DFT results

| Compound | Space group | Method | Remark | Result |
|---|---|---|---|---|
| CBrN | Pmmn, No. 59 | PBEsol+D3(BJ) | - | volume of the unit cell (6 atoms) 123.2 Å³ |
| lithium calcium nitride LiCa3N | Pm-3m, No. 221 | DFT-r2SCAN | - | volume of the conventional unit cell (5 atoms) 123.8 Å³; volume per atom 24.75 Å³ |
| calcium palladium copper arsenide Ca2Pd3CuAs4 | P-4m2, No. 115 | DFT-r2SCAN | - | unit cell volume 188.1 Å³; number of atoms in the cell 10 |
| CuSO4 | I-4, No. 82 | PET-OMat-S (machine-learned potential) | - | conventional cell volume 166.0 Å³; number of atoms in the cell 12 |
| Al4PAsSb2 | Cm, No. 8 | DFT-PBEsol | - | volume of the unit cell 403.2 Å³; number of formula units Z 2; volume per atom 25.20 Å³ |
| hcp W | - | DFT-PBE | - | unit cell volume (2 atoms) 32.89 Å³ |
| indium aluminum antimonide InAl2Sb3 | P1, No. 1 | DFT-PBE | doubtful: it relaxed to a cell whose proportions differ from the given one's by over 8% | volume of the conventional unit cell (12 atoms) 385.1 Å³; volume per atom 32.09 Å³ |
| NdRu4B4 | I41/acd | DFT-r2SCAN | - | cell volume (Z = 8) 851.0 Å³ |
| Nd2CuO4 | I4/mmm | MACE-MPA-0 (machine-learned potential) | - | unit cell volume (Z = 2) 195.3 Å³ |
| Heusler Pd2ZrSn | - | BEEF-vdW | - | unit cell volume 296.5 Å³; number of atoms in the cell 16 |
| PdNiGeSi | P4mm, No. 99 | SevenNet-0 (machine-learned potential) | - | unit-cell volume (Z = 1) 55.55 Å³ |
| Ba-Sc-Mg compound BaScMg | Imma, No. 74 | PET-MAD-S 1.6 (machine-learned potential) | - | unit cell volume (Z = 4) 413.8 Å³ |